DFT results

KFe2S3 (space group Cmcm) by r2SCAN meta-GGA -> highest magnetic moment on any atom 3.07 Bohr magnetons, magnetisation μ0M 0.00 T
MnOF (space group P21/c) by r2SCAN+rVV10 -> highest magnetic moment on any atom 3.17 Bohr magnetons, magnetisation μ0M 0.00 T, ferromagnetic stabilization energy relative to the lowest competing magnetic order -50 meV per magnetic atom